Calculated properties

Formula, Space group, Functional, Unit cell volume (hexagonal axes) [Å³], Number of atoms in the cell, Volume per atom [Å³]
GeSbSe3, R-3, HSE06+D3(BJ), 754.7, 30, 25.16